V (Im-3m)
functional: r2SCAN+rVV10
work of adhesion to Mg(0001) (r2SCAN+rVV10): 2.42 J/m^2
r2SCAN+rVV10 interfacial energy with Mg(0001): 1.53 J/m^2
r2SCAN+rVV10 wetting ratio with Mg(0001): 1.71

LaSiBi (Cmcm)
functional: r2SCAN+rVV10
zz component of the Bi electric-field-gradient tensor in its principal axis system: 76.2 ×10²¹ V/m²
(V_xx − V_yy)/V_zz at the Bi site: 0.06
magnitude of the Bi quadrupole coupling constant: 778 MHz
highest pure quadrupole resonance frequency of bismuth: 130 MHz

Ba₂Au₄InSn₃ (P-4m2)
functional: r2SCAN meta-GGA
ε″ (interband, 0.5 eV): 40
ε″ (interband, 0.75 eV): 26
ε″ (interband, 1 eV): 22
ε″ (interband, 1.25 eV): 21
ε″ (interband, 1.5 eV): 21
ε″ (interband, 2 eV): 17

Ag₃VSe₂S₂ (Cmm2), T/K = 300
functional: r2SCAN+rVV10
phonon frequency below which 50% of the heat is carried for a grain size of 100 nm: 22 cm-1
phonon frequency below which 90% of the heat is carried for a grain size of 100 nm: 56 cm-1

K₂PdAs₂ (Cmcm)
functional: r2SCAN+rVV10
formation enthalpy: -0.43 eV atom⁻¹

RuAgZnSn (F-43m)
functional: HSEsol
calculated band gap: 0.00 eV

K₃Ag₃Ta₂S₈ (C2/c)
functional: r2SCAN+rVV10 shifted to the HSE06 gap
static index of refraction (electronic only): 2.18
ion-clamped dielectric constant: 4.77
refractive index at 589 nm: 2.30
birefringence Δn at long wavelengths: 0.093
optical anisotropy Δn (589 nm): 0.106
V_d: 12

In₂Al₃AsSb₄ (Cm)
functional: rSCAN
average electron effective mass: 0.08 m0

LaPd₄P₂ (P4₂/mnm)
functional: r2SCAN meta-GGA
optical reflectivity R at 450 nm: 48 %
optical reflectivity R at 550 nm: 47 %
optical reflectivity R at 633 nm: 50 %
optical reflectivity R at 650 nm: 52 %

MgNi2Si (Pnma)
functional: r2SCAN meta-GGA
optical reflectivity R at 450 nm: 45 %
optical reflectivity R at 550 nm: 51 %
optical reflectivity R at 633 nm: 56 %
optical reflectivity R at 650 nm: 57 %

BiPdPtO₆ (P-31c)
functional: r2SCAN meta-GGA
unscreened intraband plasma energy: 2.43 eV
minimum Drude plasma frequency over polarization directions: 1.90 eV
lowest plasmon excitation energy: 1.32 eV
extent of the optically clear region above the plasmon energy: 0.00 eV
solar absorptance of an opaque sample: 70 %
luminous transmittance T_lum for a 10 nm thin film: 55 %

InGa₄N₂As₃ (R3m), under 3 GPa
functional: GGA-PBEsol
remark: without LO-TO splitting
highest-frequency Γ mode without LO–TO splitting: 618 cm-1

Cu(111)/ML WSSe (S side down) junction
functional: r2SCAN+rVV10
energy per unit area to separate the interface into unrelaxed slabs: 0.805 J/m^2
interface distance d: 2.43 Å
contact work function: 5.04 eV
sheet-induced vacuum level shift: -1.28 eV

CoPd₃Al₆ (P3m1)
functional: r2SCAN meta-GGA
distance between the nearest cobalt and aluminum atoms: 2.39 Å
distance between the nearest palladium and aluminum atoms: 2.50 Å

Cu₃CoSe₄ (P-43m)
functional: r2SCAN meta-GGA
bulk elastic modulus: 37 GPa

Cs₅Rb₃Br₈ (R-3m)
functional: r2SCAN+rVV10
average Bader volume of Cs: 40.6 Å³
average Bader volume of Rb: 30.5 Å³
average Bader volume of Br: 48.8 Å³

Fe₅Co (Cmmm), at the lattice parameters of Fe₅Ir
functional: GGA-PBEsol
lowest ω_opt(Γ) (< 0 if imaginary): 166.7 cm-1

Rb₂Ba₂NpO₆ (C2/m)
functional: r2SCAN shifted to the HSE06 gap
direct absorption edge (α = 1 μm⁻¹): 5.14 eV
calculated energy difference ΔE (absorption onset minus band gap): 1.00 eV
direct absorption edge (α = 10 μm⁻¹): 5.22 eV
optical absorption coefficient for vertical transitions at a wavelength of 589 nm: 0.00 per μm
photovoltaic efficiency limit of a 0.5 μm film from direct optical transitions: 0.0 %

TaPd2Cu2 (C2/m)
functional: r2SCAN meta-GGA
optical reflectivity R at 450 nm: 51 %
optical reflectivity R at 550 nm: 54 %
optical reflectivity R at 633 nm: 55 %
optical reflectivity R at 650 nm: 56 %

Cs₄RbH₅ (R-3m)
functional: r2SCAN+rVV10
ratio of bulk modulus to shear modulus: 1.52
longitudinal speed of sound: 2.44 km/s
v_t: 1.45 km/s
average sound velocity: 1.60 km/s
Θ_D: 153 K
amorphous limit of the lattice thermal conductivity: 0.31 W/(m·K)

TlPr(SO₄)₂ (R-3)
functional: HSE06 hybrid DFT
remark: 4f levels left out
calculated band gap: 6.57 eV

FrCrTe₂ (R3m)
functional: r2SCAN+rVV10 shifted to the HSE06 gap
calculated energy difference ΔE (absorption onset minus band gap): 0.46 eV
direct absorption edge (α = 10 μm⁻¹): 1.58 eV
optical absorption coefficient for vertical transitions at a wavelength of 589 nm: 33 per μm
photovoltaic efficiency limit of a 0.5 μm film from direct optical transitions: 19.6 %

Ca₂GeSiN₄ (I-4)
functional: B3PW91
calculated band gap: 5.39 eV

NbPt₆Cu (P4/mmm)
functional: r2SCAN meta-GGA
ε″ (interband, 0.5 eV): 30
ε″ (interband, 0.75 eV): 42
ε″ (interband, 1 eV): 61
ε″ (interband, 1.25 eV): 50
ε″ (interband, 1.5 eV): 39
ε″ (interband, 2 eV): 49

Y₂Ru (I4/mcm)
functional: r2SCAN meta-GGA
yttrium 4d occupation number per atom: 1.9
centre of gravity of the occupied Y 4d states with respect to the Fermi energy: -1.79 eV
ruthenium 4d occupation number per atom: 7.6
centre of gravity of the occupied Ru 4d states with respect to the Fermi energy: -1.85 eV

Ba2MgAu3Ga4 (P-4m2)
functional: r2SCAN meta-GGA
avg. Bader charge (Ba): 1.27 e
avg. Bader charge (Mg): 1.41 e
avg. Bader charge (Au): -1.17 e
avg. Bader charge (Ga): -0.11 e

MoS3 (Imma), -2% biaxial strain in the (001) plane
functional: HSE06 hybrid DFT
lowest ω_opt(Γ) (< 0 if imaginary): -316.4 cm-1

Zr₈O₂N(0001) slab (P-3m1)
functional: RPBE
H adsorption energy (RPBE): -0.98 eV

MgZnSe₂(010) slab (Pmc2₁), 7.1 Å thick film
functional: r2SCAN+D3(BJ)+SOC
surface ionization potential: 6.15 eV

La₂Ir₅AlB₂ (P4/mbm)
functional: r2SCAN meta-GGA
volume per atom: 15.4 Å³ per atom

MgNiZn (I4mm)
functional: r2SCAN meta-GGA
zz component of the Mg electric-field-gradient tensor in its principal axis system: 0.04 ×10²¹ V/m²
(V_xx − V_yy)/V_zz at the Mg site: 0.00
magnitude of the Mg quadrupole coupling constant: 0.216 MHz
highest pure quadrupole resonance frequency of magnesium: 0.065 MHz
zz component of the Ni electric-field-gradient tensor in its principal axis system: 0.24 ×10²¹ V/m²
(V_xx − V_yy)/V_zz at the Ni site: 0.00

Ti12AgIn3 (P4/mmm)
functional: r2SCAN meta-GGA
distance between the nearest titanium and silver atoms: 2.88 Å
d_NN(Ti–Ti): 2.88 Å
distance between the nearest titanium and indium atoms: 2.97 Å